Computed values

According to r2SCAN+rVV10, YAgP2Se6 (#163) (remark: without LO-TO splitting) has a highest-frequency Γ mode without LO–TO splitting of 470 cm^-1.

According to r²SCAN, Lu2BiSbO6 (#146) ((0001) in-plane biaxial strain of -1%) (remark: without LO-TO splitting) has a highest-frequency Γ mode without LO–TO splitting of 698 cm^-1.

According to HSE06, TaNbSn4 (I422) (remark: without LO-TO splitting) has a highest-frequency Γ mode without LO–TO splitting of 228 cm^-1.

According to MACE-MPA-0 (machine-learned potential), α-tin monosulfide ((001) in-plane biaxial strain of -3%) (remark: without LO-TO splitting) has a highest-frequency Γ mode without LO–TO splitting of 277 cm^-1.

According to GGA-PBEsol, RbLaS2 (#166) (remark: without LO-TO splitting) has a highest-frequency Γ mode without LO–TO splitting of 238 cm^-1.

At the r²SCAN level, Hg2SeTe (#156) (uniaxially strained by +0.75% along [1-100]) (remark: without LO-TO splitting) shows a highest-frequency Γ mode without LO–TO splitting of 168 cm^-1.

At the MACE-MPA-0 (machine-learned potential) level, IrPtNiAl3 (#99) (remark: without LO-TO splitting) shows a highest-frequency Γ mode without LO–TO splitting of 366 cm^-1.

At the PET-MAD-S 1.6+D3(BJ) (machine-learned potential) level, CsNa2PSe4 (#121) (remark: without LO-TO splitting) shows a highest-frequency Γ mode without LO–TO splitting of 416 cm^-1.

According to HSE06, Ba4PbO5 (I4) (remark: without LO-TO splitting) has a highest-frequency Γ mode without LO–TO splitting of 411 cm^-1.

At the GGA-PBEsol level, HfRu4Zn2Ge (P4/mmm) (remark: without LO-TO splitting) shows a highest-frequency Γ mode without LO–TO splitting of 263 cm^-1.

At the GGA-PBEsol level, Ag2CuGeS4 (#82) (remark: without LO-TO splitting) shows a highest-frequency Γ mode without LO–TO splitting of 357 cm^-1.

At the r²SCAN level, Mg2SnHg3Se3Te3 (Cm) (remark: without LO-TO splitting) shows a highest-frequency Γ mode without LO–TO splitting of 272 cm^-1.

According to GGA-PBEsol, IrPtSi2 (#26) (remark: without LO-TO splitting) has a highest-frequency Γ mode without LO–TO splitting of 445 cm^-1.

At the r²SCAN level, Sc3GeS2 (Immm) (remark: without LO-TO splitting) shows a highest-frequency Γ mode without LO–TO splitting of 293 cm^-1.

At the r²SCAN level, YNi4As2 (P42/mnm) (remark: without LO-TO splitting) shows a highest-frequency Γ mode without LO–TO splitting of 275 cm^-1.

At the GGA-PBEsol level, Pb4CdSTe4 (R-3m) (at 4 GPa) (remark: without LO-TO splitting) shows a highest-frequency Γ mode without LO–TO splitting of 203 cm^-1.